* IrMgSiZn (space group P-3m1): r²SCAN ΔE_hull 22 meV per atom, cohesive energy (E_coh) 4.29 eV/atom, D(E_F) 0.16 per eV per atom, bare Sommerfeld coefficient 1.52 mJ/(mol K²), calculated density 8.26 g/cm3, formation energy per atom including spin-orbit coupling -0.535 eV/atom
* In5RhSc (space group P4/mmm): r²SCAN ΔE_hull 0.0 meV per atom, cohesive energy (E_coh) 3.53 eV/atom, D(E_F) 0.30 per eV per atom, bare Sommerfeld coefficient 4.90 mJ/(mol K²), calculated density 7.86 g/cm3
* AlRhSc4 (space group F-43m): r²SCAN ΔE_hull 0.0 meV per atom, cohesive energy (E_coh) 4.76 eV/atom, D(E_F) 0.76 per eV per atom, bare Sommerfeld coefficient 10.74 mJ/(mol K²), calculated density 4.12 g/cm3
* BaCa2Ir (space group Cmcm): r2SCAN+rVV10 ΔE_hull 44 meV per atom, cohesive energy (E_coh) 3.79 eV/atom, D(E_F) 0.59 per eV per atom, bare Sommerfeld coefficient 5.56 mJ/(mol K²), calculated density 5.20 g/cm3, formation energy per atom including spin-orbit coupling -0.198 eV/atom
* CoIn2Sc3Y3 (space group P-62m): r²SCAN ΔE_hull 32 meV per atom, cohesive energy (E_coh) 4.14 eV/atom, D(E_F) 0.66 per eV per atom, bare Sommerfeld coefficient 14.13 mJ/(mol K²), calculated density 5.10 g/cm3
* Ba3Ga2In2Pt4 (space group P-3m1): r²SCAN ΔE_hull 116 meV per atom, cohesive energy (E_coh) 4.33 eV/atom, D(E_F) 0.53 per eV per atom, bare Sommerfeld coefficient 13.8 mJ/(mol K²), calculated density 8.79 g/cm3, formation energy per atom including spin-orbit coupling -0.727 eV/atom
* CuInS3Ti (space group Cmcm): r²SCAN ΔE_hull 95 meV per atom, cohesive energy (E_coh) 4.24 eV/atom, D(E_F) 0.03 per eV per atom, bare Sommerfeld coefficient 0.42 mJ/(mol K²), calculated density 4.64 g/cm3
* MoMnCo2 (space group P4/mmm): r²SCAN ΔE_hull 116 meV per atom, cohesive energy (E_coh) 4.58 eV/atom, D(E_F) 0.69 per eV per atom, bare Sommerfeld coefficient 6.48 mJ/(mol K²), calculated density 8.74 g/cm3
* Nb6SnBi (space group Pm-3): r²SCAN ΔE_hull 0.0 meV per atom, cohesive energy (E_coh) 5.66 eV/atom, D(E_F) 1.15 per eV per atom, bare Sommerfeld coefficient 21.60 mJ/(mol K²), calculated density 9.70 g/cm3, formation energy per atom including spin-orbit coupling -0.121 eV/atom
* Hf2Mn (space group C2/m): r²SCAN ΔE_hull 86 meV per atom, cohesive energy (E_coh) 5.33 eV/atom, D(E_F) 0.72 per eV per atom, bare Sommerfeld coefficient 5.07 mJ/(mol K²), calculated density 11.54 g/cm3, formation energy per atom including spin-orbit coupling -0.015 eV/atom
* Nb5Ti2 (space group I4/mmm): r²SCAN ΔE_hull 29 meV per atom, cohesive energy (E_coh) 5.90 eV/atom, D(E_F) 1.41 per eV per atom, bare Sommerfeld coefficient 23.31 mJ/(mol K²), calculated density 7.44 g/cm3
* C2Cr3Ga (space group P63/mmc): r²SCAN ΔE_hull 8 meV per atom, cohesive energy (E_coh) 4.82 eV/atom, D(E_F) 0.51 per eV per atom, bare Sommerfeld coefficient 7.26 mJ/(mol K²), calculated density 6.35 g/cm3
* Cs4H6Ir (space group R-3c): r2SCAN+rVV10 ΔE_hull 60 meV per atom, cohesive energy (E_coh) 2.61 eV/atom, D(E_F) 0.20 per eV per atom, bare Sommerfeld coefficient 5.1 mJ/(mol K²), calculated density 4.01 g/cm3, formation energy per atom including spin-orbit coupling -0.361 eV/atom
* Ir2Mg2Ti (space group Cmmm): r²SCAN ΔE_hull 54 meV per atom, cohesive energy (E_coh) 5.11 eV/atom, D(E_F) 0.31 per eV per atom, bare Sommerfeld coefficient 3.60 mJ/(mol K²), calculated density 9.28 g/cm3, formation energy per atom including spin-orbit coupling -0.627 eV/atom
* GaRh4Sb (space group Cmcm): r²SCAN ΔE_hull 37 meV per atom, cohesive energy (E_coh) 4.92 eV/atom, D(E_F) 0.70 per eV per atom, bare Sommerfeld coefficient 9.84 mJ/(mol K²), calculated density 11.24 g/cm3, formation energy per atom including spin-orbit coupling -0.389 eV/atom
* Na2PuS4U (space group P2/m): r²SCAN ΔE_hull 0.0 meV per atom, cohesive energy (E_coh) 4.69 eV/atom, D(E_F) 0.32 per eV per atom, bare Sommerfeld coefficient 6.08 mJ/(mol K²), calculated density 5.70 g/cm3, formation energy per atom including spin-orbit coupling -1.830 eV/atom
* Sc3Se (space group Pnma): r²SCAN ΔE_hull 24 meV per atom, cohesive energy (E_coh) 4.55 eV/atom, D(E_F) 0.27 per eV per atom, bare Sommerfeld coefficient 2.56 mJ/(mol K²), calculated density 4.06 g/cm3
* Mg2ZnAl2 (space group C2/c): r²SCAN ΔE_hull 90 meV per atom, cohesive energy (E_coh) 2.39 eV/atom, D(E_F) 0.31 per eV per atom, bare Sommerfeld coefficient 3.60 mJ/(mol K²), calculated density 2.89 g/cm3
* CoLaSn (space group C2/m): r²SCAN ΔE_hull 170 meV per atom, cohesive energy (E_coh) 4.42 eV/atom, D(E_F) 0.46 per eV per atom, bare Sommerfeld coefficient 3.27 mJ/(mol K²), calculated density 7.50 g/cm3, formation energy per atom including spin-orbit coupling -0.443 eV/atom
* AuCu8Ni2 (space group C2/m): r²SCAN ΔE_hull 32 meV per atom, cohesive energy (E_coh) 3.97 eV/atom, D(E_F) 0.42 per eV per atom, bare Sommerfeld coefficient 11.0 mJ/(mol K²), calculated density 10.51 g/cm3, formation energy per atom including spin-orbit coupling 0.013 eV/atom
* AuIn2Y (space group I4/mmm): r²SCAN ΔE_hull 34 meV per atom, cohesive energy (E_coh) 3.73 eV/atom, D(E_F) 0.33 per eV per atom, bare Sommerfeld coefficient 3.12 mJ/(mol K²), calculated density 9.31 g/cm3, formation energy per atom including spin-orbit coupling -0.650 eV/atom
* V2CrMn (space group P4/mmm): r²SCAN ΔE_hull 6 meV per atom, cohesive energy (E_coh) 4.13 eV/atom, D(E_F) 0.54 per eV per atom, bare Sommerfeld coefficient 5.12 mJ/(mol K²), calculated density 6.82 g/cm3
* BNRhSr (space group P4/nmm): r²SCAN ΔE_hull 28 meV per atom, cohesive energy (E_coh) 5.48 eV/atom, D(E_F) 0.28 per eV per atom, bare Sommerfeld coefficient 2.60 mJ/(mol K²), calculated density 6.28 g/cm3
* CrV2O6 (space group C2/m): r2SCAN+U ΔE_hull 96 meV per atom, D(E_F) 0.22 per eV per atom, bare Sommerfeld coefficient 4.68 mJ/(mol K²), calculated density 4.37 g/cm3